- RbSrBr3 (Pnma): an estimate of Eu²⁺'s light (r2SCAN+U ΔSCF and a learned potential's force constants, scaled to measurement) estimated Eu²⁺ 5d–4f emission energy 2.89 eV